Computed values

rutile stannic oxide, tantalum on the tin site | DD-RSH-CAM (remark: further charges may be stable) | Ec − ε(+1/0) 0.03 eV